Simulation summary

rhombohedral ordered Zr0.5Ti1.5Se3 [R-3] | DFT-HSE06 | calculated smallest direct band-gap energy Eg,dir 0.49 eV